Computed values

## AgAuIn2O4 (P-6m2)
r2SCAN meta-GGA results
Au–O nearest-neighbor distance: 2.05 Å
Ag–O nearest-neighbor distance: 2.08 Å
In–O nearest-neighbor distance: 2.18 Å

## Be2C (Fm-3m), interstitial C
HSE06 hybrid DFT results
E(-/2-) - E_VBM: 1.89 eV
E_CBM - E(-/2-): 0.02 eV

## CsSbClF3 (I-42m), (100) surface plane, terminated by half a plane of F over half a plane of F and Sb2Cl, from the bulk band edges
r2SCAN meta-GGA results
surface electron affinity χ: 2.23 eV

## LaMgCuGa (F-43m)
r2SCAN meta-GGA results
450 nm reflectance: 50 %
550 nm reflectance: 57 %
633 nm reflectance: 63 %
650 nm reflectance: 64 %